DFT results

According to DFT (r2SCAN), Sc5Pd2As (I4/mcm, No. 140) has a bulk resistivity times mean free path along the axis where the product is largest of 30.1 ×10⁻¹⁶ Ω m².
According to DFT (r2SCAN), ordered Mg2.5Zn2.5Rh (C2/m, No. 12) has a bulk resistivity times mean free path along the axis where the product is largest of 24.0 ×10⁻¹⁶ Ω m².
At the DFT (r2SCAN) level, Mn6NiPt (P4/mmm, No. 123) shows a bulk resistivity times mean free path along the axis where the product is largest of 17.9 ×10⁻¹⁶ Ω m² and a current spin polarisation P of -1 %.
At the DFT (r2SCAN) level, ErAlGe (Cmcm, No. 63) shows a bulk resistivity times mean free path along the axis where the product is largest of 28.8 ×10⁻¹⁶ Ω m².
According to DFT (r2SCAN), Mg4NiPt5 (P4/mmm, No. 123) has a bulk resistivity times mean free path along the axis where the product is largest of 17.3 ×10⁻¹⁶ Ω m² and a current spin polarisation P of 45 %.
According to DFT (r2SCAN), Mg3Rh4Ga (P4/mmm, No. 123) has a bulk resistivity times mean free path along the axis where the product is largest of 9.85 ×10⁻¹⁶ Ω m².
According to r²SCAN+rVV10, La4GeS3 (I4/mmm, No. 139) has a bulk resistivity times mean free path along the axis where the product is largest of 25.4 ×10⁻¹⁶ Ω m².
At the r²SCAN+rVV10 level, HgAs2 (C2/m) shows a bulk resistivity times mean free path along the axis where the product is largest of 179 ×10⁻¹⁶ Ω m².
At the DFT (r2SCAN) level, BaCu2Si2 (I4/mmm, No. 139) shows a bulk resistivity times mean free path along the axis where the product is largest of 13.9 ×10⁻¹⁶ Ω m².
At the r²SCAN+rVV10 level, Tl8Po3 (C2/m, No. 12) shows a bulk resistivity times mean free path along the axis where the product is largest of 68.5 ×10⁻¹⁶ Ω m².
At the DFT (r2SCAN) level, Sc3Cu4Si4 (Immm) shows a bulk resistivity times mean free path along the axis where the product is largest of 49.5 ×10⁻¹⁶ Ω m².
According to DFT (r2SCAN), Ca4Mg3In (R-3m, No. 166) has a bulk resistivity times mean free path along the axis where the product is largest of 15.0 ×10⁻¹⁶ Ω m².
At the r²SCAN+rVV10 level, Ba2LaTe3 (C2/m) shows a bulk resistivity times mean free path along the axis where the product is largest of 38.8 ×10⁻¹⁶ Ω m².
At the DFT (r2SCAN) level, Ti2PdN (Cmcm, No. 63) shows a bulk resistivity times mean free path along the axis where the product is largest of 24.8 ×10⁻¹⁶ Ω m².
At the DFT (r2SCAN) level, Y4AgSe2S (P2/m, No. 10) shows a bulk resistivity times mean free path along the axis where the product is largest of 25.7 ×10⁻¹⁶ Ω m².
According to DFT (r2SCAN), Rh2AgSi (P4/mmm) has a bulk resistivity times mean free path along the axis where the product is largest of 16.3 ×10⁻¹⁶ Ω m².
At the DFT (r2SCAN) level, Mg11Cu4In9 (Cmmm, No. 65) shows a bulk resistivity times mean free path along the axis where the product is largest of 17.4 ×10⁻¹⁶ Ω m².
According to DFT (r2SCAN), Sr2CuAu2 (Immm, No. 71) has a bulk resistivity times mean free path along the axis where the product is largest of 26.3 ×10⁻¹⁶ Ω m².
At the DFT (r2SCAN) level, SrAg8Ga4 (I4/mmm, No. 139) shows a bulk resistivity times mean free path along the axis where the product is largest of 19.4 ×10⁻¹⁶ Ω m².
According to DFT (r2SCAN), Zr4IrPd (P4/mcc, No. 124) has a bulk resistivity times mean free path along the axis where the product is largest of 19.9 ×10⁻¹⁶ Ω m².
According to DFT (r2SCAN), ZrFe5Si3 (P4/mmm, No. 123) has a bulk resistivity times mean free path along the axis where the product is largest of 31.8 ×10⁻¹⁶ Ω m².
At the DFT (r2SCAN) level, Hf2Pt3Au (P4mm) shows a bulk resistivity times mean free path along the axis where the product is largest of 25.5 ×10⁻¹⁶ Ω m².
At the DFT (r2SCAN) level, La2Pt6InB (R-3m, No. 166) shows a bulk resistivity times mean free path along the axis where the product is largest of 58.2 ×10⁻¹⁶ Ω m².
At the DFT (r2SCAN) level, Sc5CO5 (C2/m, No. 12) shows a bulk resistivity times mean free path along the axis where the product is largest of 32.7 ×10⁻¹⁶ Ω m².